Computed values

According to r2SCAN, tetragonal barium copper gold oxide Ba2CuAuO4 in P4/mmm has a site moments (Cu) of 0.09 μB and a site moments (Au) of 0.12 μB.
According to r2SCAN+rVV10, EuThTe6 in Amm2 has a site moments (Eu) of 6.69 μB.
At the r2SCAN level, tetragonal cerium ruthenium germanide CeRu2Ge2 in I4/mmm shows a site moments (Ce) of 0.90 μB and a site moments (Ru) of -0.04 μB. Measurements on it find an ordered moment of 1.98 μB (for Ce).
At the r2SCAN level, monoclinic AgPdB2F8 in C2/m shows a site moments (Pd) of 0.79 μB.
At the r2SCAN level, cubic gallium tungsten sulfide GaW4S8 in F-43m shows a site moments (W) of 0.15 μB.
At the r2SCAN+U level, monoclinic sodium neptunium fluoride Na3NpF7 in Cm shows a site moments (Np) of 2.58 μB.
At the r2SCAN level, Co2Pd2Pt3 in C2/m shows a site moments (Co) of 2.28 μB and a site moments (Pd) of 0.24 μB.
According to r2SCAN+rVV10, orthorhombic intermetallic Ba3Zn in Cmcm has a site moments (Zn) of -0.22 μB.
At the r2SCAN level, Ag3GeBr2F6 in C2/m shows a site moments (Br) of 0.10 μB.
At the r2SCAN level, TiMnFe4 in F-43m shows a site moments (Ti) of -1.21 μB, a site moments (Mn) of 3.64 μB and a site moments (Fe) of 2.46 μB.
At the r2SCAN+rVV10 level, C22H16CuN10O6 in P-1 shows a site moments (Cu) of 0.67 μB.
According to r2SCAN, cubic manganese gold sulfide Mn2AuS4 in Fd-3m has a site moments (Mn) of 3.59 μB, a site moments (Au) of -0.11 μB and a site moments (S) of -0.12 μB.